Simulation summary

compound & space group & theory & result \\
\hline
LaNa2CsCl6 & R3, rhombohedral & PBEsol & cell volume (hexagonal axes) 908.7 Å³; number of atoms in the cell 30 \\
Cu2CdP8 & P21/c & r2SCAN+rVV10 & cell volume 392.9 Å³; number of formula units Z 2 \\
Nb2CuCS2 & P3m1 & TM & cell volume (Z = 1) 86.67 Å³; volume per atom 14.44 Å³ \\
SnGa2GeSb2Te8 & Pm, monoclinic & rev-vdW-DF2 & cell volume 419.3 Å³; number of formula units Z 1 \\